First-principles data

Fe₂IrGa in P4/mmm by DFT-r2SCAN => reflectivity at 450 nm 51 %, reflectivity at 550 nm 64 %, reflectivity at 633 nm 63 %, reflectivity at 650 nm 64 %
Rb₂CdSnTe₄ in I4̄2m by a model fitted to full electron-phonon transport (PBEsol, on bands fitted to HSE06's, with spin-orbit coupling) => highest direction-averaged electron power factor (PF), modelled by a fit to full matrix elements 4.4 μW/(cm K²)
Sc₂Ni in Pnma by DFT-r2SCAN => real permittivity ε′ at 633 nm 1.9, imaginary relative permittivity (2nk) at 633 nm 19
WMoO6 in Amm2 by r2SCAN+SOC => σ/τ (undoped, 900 K) 0.00035 ×10¹⁸ per Ω m s
Zr3Co6AlIn2 in Immm by PET-OMat-S (machine-learned potential) => polycrystalline transverse sound velocity 3.052 km/s, ΘD (elastic) 410.5 K
TaNb4Al in C2/m by DFT-r2SCAN => total DOS at the Fermi energy calculated with SOC 0.74 per eV per atom, SOC-corrected cohesive energy 6.17 eV per atom
NiTi4(PO4)6 in R-3 by DFT-HSE06 => magnitude of the largest Ni magnetic moment within atomic spheres 1.77 Bohr magnetons
AlCl₃, Sn substituting for Al (Sn_{Al}) in a sheet, substitution level 1/8 by HISS => electron affinity (EA) 5.10 eV
TiPdPb(111) surface in P4̄ by DFT-r2SCAN (remark: may be polar) => surface energy σ 1.34 J/m2
LaPdSbO₆(101̄0) surface in P3̄1c, terminated by half a layer of La₂O₄ over PdSb by DFT-r2SCAN => occupied surface-state energy relative to the VBM 0.56 eV, bulk CBM minus lowest unoccupied surface-state energy 0.73 eV, direction-averaged surface stress (tensile positive) -0.1 N/m
BaSiO3 in C2/c, at 300 K by DFT-r2SCAN => cubic anharmonic force as a percentage of the harmonic force at classical thermal displacements 14, percentage share of four-phonon interactions in the scattering of heat-conducting phonons 5, coherences' conductivity κC as a percentage of total lattice thermal conductivity 11
Sc₂InS₄ in Fd3̄m by DFT-r2SCAN => ħω_p (intraband, unscreened) 2.53 eV, energy of the lowest-lying plasmon 18.11 eV, αs (opaque sample) 76 %, visible light transmittance of a 10 nm film 86 %, ⟨ε2^inter⟩ (800–2500 nm) 4.4
Y₂O₂Te in P6₃/mmc by DFT-r2SCAN => 5p orbital population per Te atom (occupied states) 4.7, Te 5p-band center vs. VBM (occupied states) -2.57 eV
BaSrRu2O6 in Imm2, +1.5% uniaxial strain along [001] by DFT-HSE06 => maximum spin magnetic moment on a single atom 1.417 Bohr magnetons
AgMgGaTe₃ in Cm by r2SCAN and r2SCAN+rVV10 => highest infrared-active longitudinal optical mode frequency 284 1/cm
BaZrSe₃ in Pm3̄m by r2SCAN+rVV10 shifted to the HSE06 gap => zero-frequency electronic refractive index 3.18, optical dielectric constant 10.1, n at 589 nm 3.46, E_onset (direct absorption, α = 1/μm) 1.18 eV, computed absorption onset relative to the band gap 0.51 eV, E_onset (direct absorption, α = 10/μm) 1.61 eV
jadeite (NaAlSi₂O₆), at T = 300 K by DFT-r2SCAN => ω at 50% κph accumulation 96 1/cm, ω at 90% κph accumulation 332 1/cm
Gd₅Mo₂O₁₂ in P1 by r2SCAN+U => energy above the hull (EAH) 0.0 meV/atom, crystal density 7.43 g/cm3
YbFe₂Ge₂(103) surface in I4/mmm, terminated by Fe over Ge by DFT-r2SCAN => outward relaxation of surface Fe atoms relative to the slab center -0.47 Å
Co₂Ru₂Ir₅ in P1̄ by DFT-r2SCAN => Vzz(Co) -1.28 ×10²¹ V/m², EFG asymmetry (Co) 0.86, modulus of the cobalt nuclear quadrupole coupling e²Qq/h 13.0 MHz, highest zero-field quadrupole resonance frequency of the Co nuclei 2.57 MHz, Vzz(Ru) 1.79 ×10²¹ V/m²
CdBr2 on Mo0.75W0.25Te2 by r2SCAN+rVV10 with HSE06 band edges (remark: this method failed a lab check: barrier for holes) => valence band offset of Mo₀.₇₅W₀.₂₅Te₂ with respect to CdBr₂ 2.92 eV
ScZr9O20 in P1 by DFT-r2SCAN => 3d orbital population per Sc atom (occupied states) 1.1, scandium 3d band centre (filled states only, Fermi level at zero) -2.45 eV, 4d orbital population per Zr atom (occupied states) 1.7, zirconium 4d band centre (filled states only, Fermi level at zero) -3.12 eV, 2p orbital population per O atom (occupied states) 4.9, oxygen 2p band centre (filled states only, Fermi level at zero) -2.11 eV
Rb₂CdZn₂Se₄ in C2/m by r2SCAN+rVV10 => V/N 26.7 A^3/atom
YCoNiB₂ in I4̄m2 by DFT-r2SCAN => real permittivity ε′ at 633 nm 1.4, imaginary relative permittivity (2nk) at 633 nm 17
Cu₃PSe₃S(010) surface in Cm, terminated by half a layer of CuSe over CuSe, from the bulk band edges by DFT-HSE06 => valence band maximum below the vacuum level 5.66 eV
orthorhombic Sr₂Si, CB electrons by HSE06+SOC => maximum power factor divided by relaxation time at room temperature 7.4 ×10¹⁰ W/(m K² s), maximum power factor divided by relaxation time at 600 K 24 ×10¹⁰ W/(m K² s), maximum power factor divided by relaxation time at 900 K 40 ×10¹⁰ W/(m K² s)
NaBa₄Sb₃O₁₂ in Im3̄m, N substituting for O (N_{O}), Wyckoff 12d, x = 0.25, y = 0, z = 0.5, optimal growth conditions for forming this defect by r2SCAN with HSE06 band edges => formation energy (charge +1, Fermi level at VBM) 2.02 eV, formation energy (charge 0, Fermi level at VBM) 3.33 eV, formation energy (charge -1, Fermi level at VBM) 5.33 eV
ordered Si₀.₅Ge₀.₅ in I4̄ by PET-OMAD-S (machine-learned potential) => elastic stiffness coefficient c44 56.68 GPa, Voigt-Reuss-Hill Poisson ratio ν_VRH 0.251, Vickers hardness HV from an empirical formula 6.859 GPa, vL (polycrystal) 5.893 km/s, polycrystalline transverse sound velocity 3.396 km/s, ΘD (elastic) 405.4 K
HfZn₄ in Imma by DFT-r2SCAN => resistivity × MFP, worst axis 17.1 ×10⁻¹⁶ Ω m²
CsInBr3 in Imm2, -1.5% biaxial strain in the (001) plane by DFT-PBEsol => computed band-gap energy 2.59 eV
SrEu(OH)₂I₂ in Cm by DFT-r2SCAN => Eu magnetic moment 6.74 Bohr magnetons
La₃Si₂O₈Cl in C2/c by DFT-r2SCAN => La root mean square displacement (1D RMSD) at 0 K 0.034 Å, Si root mean square displacement (1D RMSD) at 0 K 0.041 Å, O root mean square displacement (1D RMSD) at 0 K 0.058 Å, Cl root mean square displacement (1D RMSD) at 0 K 0.072 Å